DFT results

Calculations on triclinic ErMoO$_4$Br (P-1) with DFT-HSE06 yield an electronic permittivity of 3.62, a refractive index of 1.90, a birefringence of 0.085, a reflectance below the gap of 0.097 and an electronic polarisability of 13.5 Å³ per formula unit.
Calculations on tetragonal GdCr$_2$Ge$_2$C (P4/mmm) with DFT-r2SCAN yield a computed band gap of 0.0 eV.
Calculations on monoclinic La$_2$(CN$_2$)$_3$ (C2/m) with DFT-r2SCAN yield an energy of formation of -0.9 eV/atom. In experiments on La2(CN2)3 (phase not stated), the formation enthalpy is -229 kcal/mol (298 K).
With DFT-r2SCAN, we obtain for tetragonal HfRh$_6$Sb (P4/mmm) a plasma frequency of 4.38 eV, a rms Fermi velocity of 4.43 ×10⁵ m/s, a resistivity times mean free path of 12.1 ×10⁻¹⁶ Ω m², a lowest plasma frequency of 4.17 eV, a highest plasma frequency of 4.77 eV and a resistivity times mean free path along best axis of 10.3 ×10⁻¹⁶ Ω m².
Calculations on a HfSiS(001)/GdTaO$_4$(11-1) junction with r²SCAN+rVV10 yield a shortest distance across of 2.32 Å and an interface dipole of 0.14 eV.
Calculations on CrPaO5 (C2) with DFT-r2SCAN yield an energy above hull of 146 meV/atom, a cohesive energy of 6.17 eV/atom, a density of 6.74 g/cm³ and a formation energy with spin-orbit coupling of -2.752 eV/atom.
With sX-LDA, we obtain for stannite Cu$_2$CdSiTe$_4$ (-3% uniaxial strain along [100]) a volume of 27 Å³/atom.
With r²SCAN+rVV10, we obtain for monoclinic BiCu$_2$Te$_3$ (Cc) a plasma frequency of 2.58 eV, a rms Fermi velocity of 3.46 ×10⁵ m/s, a resistivity times mean free path of 28.3 ×10⁻¹⁶ Ω m², a lowest plasma frequency of 2.42 eV, a highest plasma frequency of 2.69 eV and a resistivity times mean free path along best axis of 26.3 ×10⁻¹⁶ Ω m².
With DFT-r2SCAN, we obtain for tetragonal Y$_2$ZnGa (P4/mmm) a shear modulus of 43.2 GPa, a Young's modulus of 107 GPa, a Poisson ratio of 0.24, a density of 5.73 g/cm³, a hydrostatic bulk modulus of 68.7 GPa and a universal anisotropy index of 0.67.
With PBEsol+DMFT, we obtain for L21 MnCo$_2$Sn a largest lasting moment of a d shell in the paramagnet of 3.562 μB and a largest instantaneous moment of a d shell of 3.710 μB.
With DFT-r2SCAN, we obtain for Sr2Cu(BO3)2 (C2/m) (at 300 K) a frequency below which heat is carried in 100 nm grains (50%) of 82 cm-1 and a frequency below which heat is carried in 100 nm grains (90%) of 231 cm-1.
With DFT-r2SCAN, we obtain for tetragonal Ga$_2$S$_2$Te (I4$_1$md) (+3% uniaxial strain along [100], other dimensions held) a static permittivity of 8.
Calculations on monoclinic Ba$_2$CuIn$_3$ (Cm) with DFT-r2SCAN yield an elastic constant (C46) of 5.8 GPa.
Calculations on monoclinic Hf$_2$TiNi$_2$Pt$_2$As$_4$ (Pm) with DFT-HSE06 yield a computed band gap with spin-orbit coupling of 0.00 eV.
With DFT-r2SCAN, we obtain for the titanium zinc boride Ti2ZnB2 (Cmmm, orthorhombic) a field gradient Vzz (Ti) of -1.53 ×10²¹ V/m², a field gradient's asymmetry (Ti) of 0.82, a quadrupole coupling size (Ti) of 9.12 MHz, a highest NQR line (Ti) of 1.81 MHz, a field gradient Vzz (Zn) of 0.37 ×10²¹ V/m² and a field gradient's asymmetry (Zn) of 0.06.
Calculations on orthorhombic Fe$_4$IrAl$_5$ (Pmmm) with DFT-r2SCAN yield a shear modulus of 89.3 GPa, a Young's modulus of 223 GPa, a Poisson ratio of 0.25, a density of 7.24 g/cm³, a hydrostatic bulk modulus of 141 GPa and a universal anisotropy index of 2.3.